DFT results

According to GGA-PBEsol, orthorhombic Mo2Ta in Cmmm (with the lattice vectors of TaNb2) has a DOS within ~0.2 eV of EF of 0.536 states/eV per atom.
At the r2SCAN+rVV10 level, tetragonal Hf2MnRh in P4/mmm shows a DOS within ~0.2 eV of EF of 0.257 states/eV per atom and an average band velocity magnitude at EF of 4.391 10⁵ m/s.
According to LAK, rhombohedral AsSc2Sn in R-3m has a DOS within ~0.2 eV of EF of 0.325 states/eV per atom and an average band velocity magnitude at EF of 5.733 10⁵ m/s.
According to SCAN+rVV10, La2AgIn3 in P3m1 has a DOS within ~0.2 eV of EF of 0.153 states/eV per atom.
According to r²SCAN, orthorhombic FeLaSn2 in Cmcm has a DOS within ~0.2 eV of EF of 0.526 states/eV per atom, a spin polarization ratio near the Fermi energy of -41.17 % and a largest atomic spin magnetic moment of 2.632 Bohr magnetons.
According to rSCAN, TiMoAlC in P-3m1 has a DOS within ~0.2 eV of EF of 0.290 states/eV per atom.
According to GGA-PBEsol, trigonal Cu3Ni2 in P-3m1 has a DOS within ~0.2 eV of EF of 1.164 states/eV per atom.
At the SCAN+rVV10 level, tetragonal Cr7Mo in I4/mmm (ε_biax = -2% in the (001) plane) shows a DOS within ~0.2 eV of EF of 0.611 states/eV per atom, a strain energy of 18.34 meV per atom and a mean in-plane stress σ∥ (positive = tensile) of -12.79 GPa.
According to WC, trigonal AsIn3Sb2 in P3m1 has a DOS within ~0.2 eV of EF of 0.051 states/eV per atom.
According to vdW-DF-cx, trigonal Co3Fe2Ge in P-3m1 has a DOS within ~0.2 eV of EF of 1.014 states/eV per atom, a spin polarization ratio near the Fermi energy of -64.52 % and a largest atomic spin magnetic moment of 2.764 Bohr magnetons.
According to GGA-PBEsol, tetragonal Li2NaO4W in I-42m has a DOS within ~0.2 eV of EF of 0.483 states/eV per atom.
At the BEEF-vdW level, tetragonal CaCd3La2 in P4/mmm shows a DOS within ~0.2 eV of EF of 1.007 states/eV per atom.
At the GGA-PBEsol level, rhombohedral Ga2SeY2 in R-3m shows a DOS within ~0.2 eV of EF of 0.243 states/eV per atom.
According to r²SCAN, the monoclinic CoCrP2 (001) surface in P21/m (5.8 Å slab) has a DOS within ~0.2 eV of EF of 0.423 states/eV per atom, a spin polarization ratio near the Fermi energy of 40.82 % and a largest atomic spin magnetic moment of 2.595 Bohr magnetons.
According to HSE, hexagonal Cu2Si in P-62m has a DOS within ~0.2 eV of EF of 0.173 states/eV per atom.
At the r²SCAN level, the (11-20) surface of ThCd2 in P6/mmm (12.5 Å film) (remark: doubtful) shows a DOS within ~0.2 eV of EF of 0.855 states/eV per atom.